First-principles data

Crystal & Method & Result \\
\hline
InSe on HfS2 & HSE06 with r2SCAN's spin-orbit shift & calculated band gap of HfS$_2$ 2.007 eV; calculated band gap of InSe 2.388 eV \\
bilayer with MoS$_2$ on top of BiTeI & HSE06 with r2SCAN's spin-orbit shift & calculated band gap of BiTeI 1.17 eV; calculated band gap of MoS$_2$ 2.07 eV \\